Simulation summary

crystal & space group & system & method & remark & result \\
\hline
ZnSc2O4 & Fd-3m & Co on Zn's site & r2SCAN with HSE06 band edges & further charges may be stable & zero-phonon line for electron capture in charge state +1 3.10 eV; relaxation energy for electron capture in charge state +1 0.95 eV; mean energy of the phonons coupled to electron capture by a center of charge +1 75 meV; lower-bound estimate of the Huang–Rhys parameter S for electron trapping in charge state +1 12.6; classical CC-diagram barrier to nonradiative electron trapping by a defect of charge +1 1.21 eV; emission maximum assuming radiative electron capture by a center of charge +1 2.15 eV \\
monoclinic ScSr$_{3}$P$_{3}$ & P2$_{1}$/c, no. 14 & Sr vacancy (VSr), Wyckoff position 4e at (0.31, 0.74, 0.79) & r2SCAN+rVV10 with HSE06 band edges & further charges may be stable & zero-phonon line for electron capture in charge state -1 1.61 eV; relaxation energy for electron capture in charge state -1 0.40 eV; mean energy of the phonons coupled to electron capture by a center of charge -1 26 meV; lower-bound estimate of the Huang–Rhys parameter S for electron trapping in charge state -1 15.5; classical CC-diagram barrier to nonradiative electron trapping by a defect of charge -1 0.93 eV; emission maximum assuming radiative electron capture by a center of charge -1 1.22 eV \\
Bi3In5S12 & C2/m & Sn on Bi's site, site 4i at 0.45 0 0.29 & r2SCAN with HSE06 band edges & - & zero-phonon line for electron capture in charge state 0 1.36 eV; relaxation energy for electron capture in charge state 0 0.52 eV; mean energy of the phonons coupled to electron capture by a center of charge 0 24 meV; lower-bound estimate of the Huang–Rhys parameter S for electron trapping in charge state 0 21.3; classical CC-diagram barrier to nonradiative electron trapping by a defect of charge 0 0.34 eV; emission maximum assuming radiative electron capture by a center of charge 0 0.84 eV \\
monoclinic C$_{8}$H$_{12}$Br$_{2}$O$_{4}$ & P2$_{1}$/c, no. 14 & H vacancy (VH), Wyckoff position 4e at (0.31, 0.06, 0.48) & r2SCAN+rVV10 with HSE06 band edges & - & zero-phonon line energy E$_{ZPL}$ for capture of a hole by the defect with charge -1 3.04 eV; lattice relaxation energy for hole capture by the -1 charge state 0.80 eV; mean phonon energy ħω for hole capture at q = -1 45 meV; crossing-point barrier for nonradiative multiphonon hole capture by the center in charge state -1 1.57 eV; peak emission energy E$_{em}$ for hole capture at charge -1 (if radiative) 2.24 eV; emission linewidth at 300 K for hole capture by the -1 charge state 0.53 eV \\
rhombohedral MgLa$_{2}$GeO$_{6}$ & R$\bar{3}$, no. 148 & Ca replacing La (CaLa) & r2SCAN with HSE06 band edges & - & zero-phonon line for electron capture in charge state 0 5.17 eV; relaxation energy for electron capture in charge state 0 1.27 eV; mean energy of the phonons coupled to electron capture by a center of charge 0 56 meV; lower-bound estimate of the Huang–Rhys parameter S for electron trapping in charge state 0 22.9; classical CC-diagram barrier to nonradiative electron trapping by a defect of charge 0 2.99 eV; emission maximum assuming radiative electron capture by a center of charge 0 3.90 eV \\
zinc-blende GaAs & F-43m & H on As's site & r2SCAN with HSE06 band edges & - & zero-phonon line for electron capture in charge state +2 0.77 eV; mean energy of the phonons coupled to electron capture by a center of charge +2 19 meV \\
orthorhombic AlSr$_{3}$As$_{3}$ & Cmce, no. 64 & Sr vacancy (VSr), Wyckoff position 8f (0, 0.17, 0.15) & r2SCAN+rVV10 with HSE06 band edges & further charges may be stable & zero-phonon line for electron capture in charge state -1 0.98 eV; relaxation energy for electron capture in charge state -1 0.29 eV; mean energy of the phonons coupled to electron capture by a center of charge -1 22 meV; lower-bound estimate of the Huang–Rhys parameter S for electron trapping in charge state -1 13.1; classical CC-diagram barrier to nonradiative electron trapping by a defect of charge -1 0.40 eV; emission maximum assuming radiative electron capture by a center of charge -1 0.69 eV \\
double perovskite CaBa$_{2}$TeO$_{6}$ & - & Te vacancy (VTe) & r2SCAN with HSE06 band edges & further charges may be stable & zero-phonon line for electron capture in charge state -1 2.74 eV; relaxation energy for electron capture in charge state -1 0.93 eV; mean energy of the phonons coupled to electron capture by a center of charge -1 42 meV; lower-bound estimate of the Huang–Rhys parameter S for electron trapping in charge state -1 22.4; classical CC-diagram barrier to nonradiative electron trapping by a defect of charge -1 0.88 eV; emission maximum assuming radiative electron capture by a center of charge -1 1.81 eV \\
magnesium aluminium oxide spinel & - & O vacancy (VO) & r2SCAN with HSE06 band edges & further charges may be stable & zero-phonon line for electron capture in charge state +2 3.76 eV; mean energy of the phonons coupled to electron capture by a center of charge +2 64 meV \\
monoclinic Zr$_{2}$HfCa$_{3}$N$_{6}$ & C2/m, no. 12 & N vacancy (VN), site multiplicity 4, Wyckoff letter i, coordinates 0.17, 0, 0.06 & r2SCAN with HSE06 band edges & further charges may be stable & zero-phonon line for electron capture in charge state +3 1.03 eV; relaxation energy for electron capture in charge state +3 0.47 eV; mean energy of the phonons coupled to electron capture by a center of charge +3 56 meV; lower-bound estimate of the Huang–Rhys parameter S for electron trapping in charge state +3 8.5; classical CC-diagram barrier to nonradiative electron trapping by a defect of charge +3 0.17 eV; emission maximum assuming radiative electron capture by a center of charge +3 0.56 eV \\
orthorhombic NH$_{4}$CsF$_{2}$ & Pnma, no. 62 & H vacancy (VH), Wyckoff 8d, x = 0.17, y = 0.55, z = 0.44 & r2SCAN with HSE06 band edges & - & zero-phonon line for electron capture in charge state 0 4.47 eV; relaxation energy for electron capture in charge state 0 2.51 eV; mean energy of the phonons coupled to electron capture by a center of charge 0 108 meV; classical CC-diagram barrier to nonradiative electron trapping by a defect of charge 0 0.38 eV; emission maximum assuming radiative electron capture by a center of charge 0 1.96 eV; emission linewidth at 300 K for electron capture by the 0 charge state 1.24 eV \\
orthorhombic MgSe$_{2}$O$_{5}$ (magnesium diselenite) & Pbcn, no. 60 & interstitial Li (Li$_\text{i}$) & r2SCAN with HSE06 band edges & further charges may be stable & zero-phonon line energy E$_{ZPL}$ for capture of a hole by the defect with charge 0 2.86 eV; lattice relaxation energy for hole capture by the 0 charge state 1.67 eV; mean phonon energy ħω for hole capture at q = 0 45 meV; lower-bound estimate of the Huang–Rhys parameter S for hole trapping in charge state 0 36.8; crossing-point barrier for nonradiative multiphonon hole capture by the center in charge state 0 0.21 eV; peak emission energy E$_{em}$ for hole capture at charge 0 (if radiative) 1.19 eV \\